Computed values

1. LiGd2RhO6 (P21/c): r²SCAN hull distance 5 meV/atom, cohesive energy (E_coh) 5.72 eV per atom, density of states at the Fermi level 0.19 per eV per atom, band value of the electronic specific heat coefficient 4.5 mJ/(mol K²), density ρ 7.56 g/cc
2. MgTi2Ir2 (P4/mbm, no. 127): r²SCAN hull distance 32 meV/atom, cohesive energy (E_coh) 5.81 eV per atom, density of states at the Fermi level 0.61 per eV per atom, band value of the electronic specific heat coefficient 7.15 mJ/(mol K²), density ρ 10.25 g/cc, formation enthalpy with spin-orbit coupling -0.737 eV per atom
3. Sc6N2S (C2/m): r²SCAN hull distance 101 meV/atom, cohesive energy (E_coh) 5.43 eV per atom, density of states at the Fermi level 0.68 per eV per atom, band value of the electronic specific heat coefficient 14.31 mJ/(mol K²), density ρ 3.45 g/cc
4. YRh3Ge2 (P63/mmc): r²SCAN hull distance 37 meV/atom, cohesive energy (E_coh) 5.55 eV per atom, density of states at the Fermi level 0.36 per eV per atom, band value of the electronic specific heat coefficient 5.10 mJ/(mol K²), density ρ 9.23 g/cc
5. In3S4 (Fd-3m): r²SCAN hull distance 74 meV/atom, cohesive energy (E_coh) 3.39 eV per atom, density of states at the Fermi level 0.32 per eV per atom, band value of the electronic specific heat coefficient 5.25 mJ/(mol K²), density ρ 4.66 g/cc
6. Ca2MgAu2Al3 (Cm, no. 8): r²SCAN hull distance 10 meV/atom, cohesive energy (E_coh) 3.53 eV per atom, density of states at the Fermi level 0.38 per eV per atom, band value of the electronic specific heat coefficient 7.12 mJ/(mol K²), density ρ 5.72 g/cc, formation enthalpy with spin-orbit coupling -0.622 eV per atom
7. MgTa2Ir3 (P4/mmm, no. 123): r²SCAN hull distance 56 meV/atom, cohesive energy (E_coh) 7.11 eV per atom, density of states at the Fermi level 0.62 per eV per atom, band value of the electronic specific heat coefficient 8.82 mJ/(mol K²), density ρ 17.01 g/cc, formation enthalpy with spin-orbit coupling -0.611 eV per atom
8. Y6RhIr5 (Cmmm): r²SCAN hull distance 1 meV/atom, cohesive energy (E_coh) 6.35 eV per atom, density of states at the Fermi level 0.28 per eV per atom, band value of the electronic specific heat coefficient 7.9 mJ/(mol K²), density ρ 11.08 g/cc, formation enthalpy with spin-orbit coupling -0.848 eV per atom